Crystal	Space group	Case	Method	Remark	Result
columbite-type nickel metavanadate	-	-	r2SCAN+U	-	average on-site force constant of Ni 186 N/m; average on-site force constant of V 508 N/m; average on-site force constant of O 240 N/m
monoclinic Fe2Co3Pd4	C2/m, #12	-	PBEsol	-	length of lattice vector a 8.222 Å; b 3.738 Å; c 7.790 Å; density 10.39 g/cm³; mean nearest-neighbor separation 2.540 Å; conventional-cell β 107.5 deg
glassy Se34As31Sb28Si7	-	-	r2SCAN+rVV10	a learned potential made the glass	density 4.965 g/cm³; Young's modulus (Y) 22.704 GPa; mean coordination 2.790; avg. bond length 2.569 Å; formation energy per atom (E_form) -0.064 eV atom⁻¹
tetragonal Pd2Ge	P4/nmm, #129	-	SG4	-	volume per atom 15 Å^3/atom
rhombohedral barium titanate (11-20)/CaFe2O4-type strontium yttrium oxide (001)	-	-	r2SCAN+rVV10 with HSE06 band edges	-	valence band offset ΔEv (positive if lower in SrY2O4) -0.50 eV; conduction band offset ΔEc (positive if lower in SrY2O4) -2.13 eV
tetragonal SrSbSe2F	P4/nmm, #129	n-type carriers	r2SCAN with spin–orbit coupling	The undoped crystal's own electrons and holes change the coefficient by 10 μV/K or more up to 10¹⁹ per cm³ at 300 K, up to 10²⁰ at 600 K and up to 10²⁰ at 900 K, and the second set's often at heavier doping and lower temperature too. Those values, of which some even have their sign reversed, hang on the gap, and on giving electrons and holes the same relaxation time. r2SCAN usually makes a gap too narrow. HSE06 gives these bands a gap of 0.06 eV	Seebeck coefficient S at T = 600 K and doping concentration 1e+18 cm⁻³ -3 μV K⁻¹; Seebeck coefficient S at T = 600 K and doping concentration 1e+19 cm⁻³ -39 μV K⁻¹; Seebeck coefficient S at T = 600 K and doping concentration 1e+20 cm⁻³ -155 μV K⁻¹; Seebeck coefficient S at T = 600 K and doping concentration 1e+21 cm⁻³ -95 μV K⁻¹
tetragonal Sr2HfGeO6	P4/mmm, #123	-	r²SCAN	-	nearest-neighbour Ge–O distance 1.81 Å; nearest-neighbour Hf–O distance 2.01 Å; nearest-neighbour Sr–O distance 2.71 Å
monoclinic Na2AgMgF6	P2_1/c, #14	-	r²SCAN	-	computed Eg (direct) 1.32 eV
orthorhombic CdAlNO	Pmc2_1, #26	-	MVS	-	orientationally averaged effective hole mass (harmonic average) 1.079 m_0
hexagonal Ba2AgCuP2	P-6m2, #187	-	r2SCAN+rVV10	-	electronic DOS in a window of about ±0.2 eV centered on the Fermi energy 0.054 states/eV per atom
BaTe2	I4/mcm	interstitial H	r2SCAN+rVV10 with HSE06 band edges	further charges may be stable	no-phonon line energy for electron trapping by the defect in charge state +1 0.80 eV; lattice reorganization energy λ (e⁻ capture, initial q = +1) 0.62 eV; mean energy of the phonons coupled to electron capture by a center of charge +1 11 meV; lower bound on the Huang–Rhys factor S for electron capture in charge state +1 54.4; classical nonradiative multiphonon (NMP) barrier for electron capture in charge state +1 0.01 eV
Ruddlesden-Popper SrLa2Al2O7	I4/mmm	-	r²SCAN	-	strontium electric field gradient (Vzz) 3.01 ×10²¹ V/m²; asymmetry parameter η of the Sr EFG tensor 0.00; magnitude of the Sr quadrupole coupling constant 22.2 MHz; highest NQR transition frequency for Sr 3.70 MHz; lanthanum electric field gradient (Vzz) -12.2 ×10²¹ V/m²; asymmetry parameter η of the La EFG tensor 0.00
4H-Ag	P63/mmc	dilute P solute	r²SCAN	it replaces Ag	enthalpy of solution from the pure element 0.68 eV; solution energy at the solubility limit 0.75 eV; volume change -1.6 Å³ per solute atom
tetragonal Sr2Ir4SnSb3	P-4m2, #115	-	r²SCAN	-	nearest-neighbour Ir–Sb distance 2.60 Å; nearest-neighbour Ir–Sn distance 2.65 Å; nearest-neighbour Sr–Sb distance 3.42 Å
orthorhombic HgP2	Pna2_1, #33	S replacing P (S_P), 4a site, fractional coordinates 0.01, 0.73, 0.15, growth limit where the defect forms most readily	r2SCAN with HSE06 band edges	-	defect formation energy of the +1 charge state for EF at the valence band edge -0.25 eV; defect formation energy of the -1 charge state for EF at the valence band edge 2.57 eV
tetragonal K2UGeO6	P4_2/m, #84	hole carriers	HSE06 with spin–orbit coupling	The holes are so heavy that they may hop rather than move in bands, which the calculation assumes	Seebeck coefficient S at T = 900 K and doping concentration 1e+18 cm⁻³ 788 μV K⁻¹; Seebeck coefficient S at T = 900 K and doping concentration 1e+19 cm⁻³ 589 μV K⁻¹; Seebeck coefficient S at T = 900 K and doping concentration 1e+20 cm⁻³ 391 μV K⁻¹; Seebeck coefficient S at T = 900 K and doping concentration 1e+21 cm⁻³ 193 μV K⁻¹